Simulation summary

B4 Co1 W4 (C2/m, #12) | DFT-r2SCAN | theoretical density: 15.11 g/cc | energy relative to competing phases: 2 meV atom⁻¹ | energy of cohesion: 7.22 eV per atom | density of states at the Fermi energy: 0.37 per eV per atom
amorphous Ba34Zr8Te58 oxide | r²SCAN+rVV10 (remark: a learned potential made the glass) | mass per unit volume: 5.28 g/cc
Ga3 K1 P4 Zn1 (P3m1, #156) | DFT-r2SCAN | theoretical density: 3.76 g/cc | energy relative to competing phases: 36 meV atom⁻¹ | energy of cohesion: 3.22 eV per atom
Ca5 Ge2 S1 (Cmcm, #63) | DFT-r2SCAN | theoretical density: 2.90 g/cc | energy relative to competing phases: 122 meV atom⁻¹ | energy of cohesion: 3.68 eV per atom | density of states at the Fermi energy: 0.04 per eV per atom
In1 Ni2 O6 Sb1 (R3, #146) | DFT-r2SCAN | theoretical density: 6.77 g/cc | energy relative to competing phases: 5 meV atom⁻¹ | energy of cohesion: 4.63 eV per atom
Ge1 N1 (C2/m, #12) | DFT-r2SCAN | theoretical density: 5.14 g/cc | energy relative to competing phases: 191 meV atom⁻¹ | energy of cohesion: 4.29 eV per atom
Ca1 Co1 La1 (Cmcm, #63) | DFT-r2SCAN | theoretical density: 4.20 g/cc
Fe1 Hf1 Mn1 Ti1 (P4mm, #99) | DFT-r2SCAN | theoretical density: 8.97 g/cc
Co1 K3 O4 (I4̄2m, #121) | r²SCAN+U | theoretical density: 2.77 g/cc | energy relative to competing phases: 111 meV atom⁻¹
glassy Al₀.₆₁Hf₀.₁₈Si₀.₁₄Zr₀.₀₇Ox | r²SCAN+rVV10 (remark: a learned potential made the glass) | density (d): 4.744 g/cc | Young's modulus of elasticity: 144.312 GPa | average cation CN: 5.032 | average bond length d_avg: 1.891 Å | formation energy E_f: -3.301 eV per atom
Ge1 Sb1 Se1 (Pnna, #52) | r²SCAN+rVV10 | theoretical density: 5.10 g/cc | energy relative to competing phases: 14 meV atom⁻¹ | energy of cohesion: 3.33 eV per atom
C25 Hf5 N1 Zr20 (I4, #79), spin-paired calculation | DFT-r2SCAN | theoretical density: 7.65 g/cc | energy of cohesion: 7.66 eV per atom | density of states at the Fermi energy: 0.161 per eV per atom
Ag2 Se3 Te1 Y2 (Cm, #8) | DFT-r2SCAN | theoretical density: 6.082 g/cc | average nearest-neighbour interatomic distance: 2.779 Å | lattice constant a: 9.962 Å | cell length b: 9.521 Å | cell parameter along the c axis: 4.365 Å | lattice angle β of the conventional cell: 90.99 °
melt-quenched amorphous Fe–W–P (78 at.% Fe, 5 at.% W and 17 at.% P) | DFT-r2SCAN (remark: a learned potential made the glass) | mass per unit volume: 8.05 g/cc
Mg4 S1 Se4 Zn1 (R3m, #160) | DFT-r2SCAN | theoretical density: 3.416 g/cc | average nearest-neighbour interatomic distance: 2.499 Å | lattice constant a: 4.121 Å | cell parameter along the c axis: 50.61 Å | avg. NN distance at the Mg site (4 neighbors): 2.536 Å
As3 O6 Tl1 Zn1 (R3, #146) | DFT-HSE06 | theoretical density: 4.845 g/cc | average nearest-neighbour interatomic distance: 1.847 Å | lattice constant a: 9.449 Å | cell parameter along the c axis: 7.853 Å | avg. NN distance at the Zn site (3 neighbors): 1.966 Å
O6 V1 Y3 (R3̄, #148) | r²SCAN+U+rVV10 | theoretical density: 5.09 g/cc | energy relative to competing phases: 30 meV atom⁻¹
Br2 Cl2 In3 O4 Sc1 (Fmm2, #42) | r²SCAN+D3(BJ) | theoretical density: 4.691 g/cc | average nearest-neighbour interatomic distance: 2.264 Å | lattice constant a: 7.146 Å | cell length b: 8.057 Å | cell parameter along the c axis: 16.82 Å | avg. distance from Sc to its 4 NNs: 2.104 Å
Ag1 As2 Ca2 Cu1 (P6̄m2, #187) | DFT-r2SCAN | theoretical density: 5.227 g/cc | average nearest-neighbour interatomic distance: 2.720 Å | lattice constant a: 4.326 Å | cell parameter along the c axis: 7.868 Å | avg. NN distance at the Cu site (3 neighbors): 2.498 Å
delta-Sb₂Te | r²SCAN+rVV10 | theoretical density: 6.43 g/cc | energy relative to competing phases: 5 meV atom⁻¹ | energy of cohesion: 2.74 eV per atom | density of states at the Fermi energy: 0.05 per eV per atom
Al1 Cr1 O6 Sb1 (P4₂nm, #102) | DFT-r2SCAN | theoretical density: 5.51 g/cc | energy relative to competing phases: 25 meV atom⁻¹ | energy of cohesion: 5.21 eV per atom
Ir2 O6 Os1 (Pbcn, #60) | DFT-r2SCAN | theoretical density: 11.71 g/cc | energy relative to competing phases: 104 meV atom⁻¹ | energy of cohesion: 5.29 eV per atom | density of states at the Fermi energy: 0.51 per eV per atom
AgNCO (Cm) | r²SCAN+D3(BJ) | theoretical density: 4.495 g/cc | average nearest-neighbour interatomic distance: 1.442 Å | lattice constant a: 6.319 Å | cell length b: 12.63 Å | cell parameter along the c axis: 5.553 Å | lattice angle β of the conventional cell: 92.18 °
C1 Er2 I2 (P3̄m1, #164) | r²SCAN+D4 | theoretical density: 7.54 g/cc | energy relative to competing phases: -14 meV atom⁻¹
Cd1 Ge1 S1 (Pmn2₁, #31) | r²SCAN+rVV10 | theoretical density: 4.97 g/cc | energy relative to competing phases: 77 meV atom⁻¹ | energy of cohesion: 3.26 eV per atom
glassy Co–B–P (57 at.% Co, 34 at.% B and 9 at.% P) | DFT-r2SCAN (remark: a learned potential made the glass) | density (d): 7.425 g/cc | average coordination number: 11.1 | average bond length d_avg: 2.297 Å | formation energy E_f: -0.091 eV per atom
Ir2 Mo3 Nb4 (P3̄m1, #164) | DFT-r2SCAN | theoretical density: 11.83 g/cc | average nearest-neighbour interatomic distance: 2.752 Å | lattice constant a: 4.517 Å | cell parameter along the c axis: 8.296 Å | avg. NN distance at the Ir site (8 neighbors): 2.769 Å
Cs8PdI6 (Fm-3m) | r²SCAN+rVV10 | theoretical density: 3.58 g/cc | energy relative to competing phases: 74 meV atom⁻¹ | energy of cohesion: 2.66 eV per atom
Hf4IrAg (P4/mmm) | DFT-r2SCAN | theoretical density: 14.33 g/cc | energy relative to competing phases: 53 meV atom⁻¹ | density of states at the Fermi energy: 0.51 per eV per atom
Fe2 Pd7 (P3̄1m, #162) | DFT-r2SCAN | theoretical density: 10.91 g/cc | energy relative to competing phases: 43 meV atom⁻¹ | energy of cohesion: 4.34 eV per atom | density of states at the Fermi energy: 0.64 per eV per atom
As2 Ba2 O1 Sc2 (I4/mmm, #139) | DFT-r2SCAN | theoretical density: 4.46 g/cc
B31 MnP | r²SCAN+rVV10 | theoretical density: 5.85 g/cc | energy of cohesion: 4.10 eV per atom | density of states at the Fermi energy: 0.464 per eV per atom; vs observed: density 5.776 g/cm³ (X-ray)